First-principles data

When Hf3ZrSe3Te5 (P3m1) is calculated with optPBE-vdW, the unit cell volume is 359.2 Å³, the number of formula units Z is 1 and the volume per atom is 29.93 Å³.

When TiSbP3 (Pm) is calculated with HSE06, the unit cell volume (Z = 1) is 92.79 Å³.

When the potassium iron tin oxide K2Fe2Sn2O7 (P-1) is calculated with PBE+U, the unit cell volume is 248.7 Å³ and the number of formula units Z is 1.

When the indium gallium nitride InGa3N4 (Pmc21) is calculated with r2SCAN, the unit cell volume is 393.9 Å³, the number of formula units Z is 4 and the volume per atom is 12.31 Å³.

We ran PET-OMAD-S (machine-learned potential) on CuY3S3TeSe (P-6) and found that its unit cell volume is 309.0 Å³ and its number of atoms in the cell is 9.

We ran r2SCAN on cubic perovskite barium zirconium oxide and found that its unit cell volume is 74.42 Å³ and its number of formula units Z is 1.

We ran PBEsol on V2MoAl intermetallic (P42/mmc) and found that its unit cell volume (Z = 2) is 112.1 Å³ and its volume per atom is 14.01 Å³.

We ran r2SCAN on ordered Mg0.5Zn0.5S (P3m1) and found that its unit cell volume is 84.25 Å³, its number of atoms in the cell is 4 and its volume per atom is 21.06 Å³.

We ran r2SCAN on Ti2TaGe (P4/mmm) and found that its unit cell volume (4 atoms) is 65.37 Å³.

When the rubidium cadmium germanide Rb2CdGe4 (Imm2) is calculated with r²SCAN+rVV10, the unit cell volume is 501.5 Å³ and the number of formula units Z is 2.

We ran r2SCAN on the hafnium vanadium oxide HfVO4 (Pc) and found that its unit cell volume (Z = 2) is 126.3 Å³ and its volume per atom is 10.52 Å³.

We ran MACE-MPA-0 (machine-learned potential) on the uranium zirconium oxide UZr2O6 (C2/m) and found that its unit cell volume is 264.6 Å³ and its number of atoms in the cell is 18.

We ran vdW-DF3-opt2 on the lithium dysprosium sulfide LiDyS2 (P-3m1) and found that its unit cell volume is 80.72 Å³ and its number of formula units Z is 1.

When Sr(SCN)2 (C2/c) is calculated with r2SCAN, the unit cell volume (28 atoms) is 537.9 Å³.

We ran r2SCAN on GeNbSe (P4/nmm) and found that its unit cell volume is 119.3 Å³ and its number of formula units Z is 2.

We ran r2SCAN on Zr4V4Ge3Si (P4mm) and found that its unit cell volume (12 atoms) is 203.5 Å³ and its volume per atom is 16.96 Å³.